We ran DFT-r2SCAN on AlBaCu2 (space group R-3m, No. 166) and found that its stiffness coefficient c11 is 126 GPa, its stiffness coefficient c12 is 42.2 GPa, its stiffness coefficient c13 is 17.7 GPa, its stiffness coefficient c33 is 92.5 GPa, its stiffness coefficient c44 is 8.8 GPa and its stiffness coefficient c14 is -3.5 GPa.
We ran r²SCAN+U shifted to the HSE06 gap on CaMg30O32V (space group P4/mmm, No. 123) and found that its direct absorption onset at α = 1 μm⁻¹ is 5.76 eV, its theoretical blueshift of the absorption onset from the bandgap is 2.56 eV, its direct absorption onset at α = 10 μm⁻¹ is 6.79 eV, its α at 589 nm (direct transitions only) is 0.00 per μm and its limiting efficiency of a 0.5-micrometre-thick solar cell based on the direct absorption spectrum is 0.0 %.
When Li2O (space group Fm-3m) (at 300 K) is calculated with DFT-r2SCAN, the third-order force as a percentage of the second-order force for classical thermal displacements is 16, the four-phonon scattering as a percentage of all scattering of heat-carrying phonons is 11 and the coherences' conductivity κC as a percentage of total lattice thermal conductivity is 3.
We ran DFT-r2SCAN on In2Pd3S2 (space group R-3m, No. 166) and found that its density of states at the Fermi energy is 0.37 per eV per atom.
We ran r²SCAN+rVV10 on P63/mmc CuScO2(10-10) on F-43m BP(110) and found that its W_sep is 1.12 J m⁻², its smallest cross-interface atomic separation is 1.43 angstrom and its interfacial dipole is -1.25 eV.
We ran DFT-r2SCAN on BaO3Tc(211) surface (space group Pm-3m, No. 221) and found that its surface energy σ is 1.49 J m⁻².
When GaMnPt (space group P-6m2, No. 187) is calculated with DFT-r2SCAN, the ρλ along the worst axis is 13.0 ×10⁻¹⁶ Ω m² and the spin polarization P of the electric current is 34 %.
When Br7TeZr3 (space group P3m1, No. 156) is calculated with r²SCAN+rVV10, the conduction-band effective mass is 6.80 m0.
When MnPt3Sb4Sr2 (space group P-4m2, No. 115) is calculated with DFT-r2SCAN, the EFG Vzz (Sr) is 1.47 ×10²¹ V/m², the EFG asymmetry parameter η at the Sr site is 0.42, the size of the Sr NMR quadrupolar coupling CQ is 10.9 MHz, the highest-frequency Sr NQR line is 1.78 MHz, the EFG Vzz (Mn) is -0.49 ×10²¹ V/m² and the EFG asymmetry parameter η at the Mn site is 0.00.
We ran r²SCAN+rVV10 with HSE06 band edges on a RbTmO2 (10-14) [R-3m]/Ta3N5 (001) [Cmcm] stack (remark: 4f levels left out) and found that its hole barrier from the film into the substrate is -2.14 eV and its electron barrier from the substrate into the film is 0.745 eV.
When MoS2 on WS2 is calculated with HSE06 with r²SCAN's spin-orbit shift, the theoretical bandgap of the bottom layer is 2.044 eV and the theoretical bandgap of the top layer is 2.074 eV.
We ran HSE06 with r²SCAN's spin-orbit shift on monolayer SnS stacked on monolayer ZrNBr and found that its theoretical bandgap of the bottom layer is 2.58 eV and its theoretical bandgap of the top layer is 2.13 eV.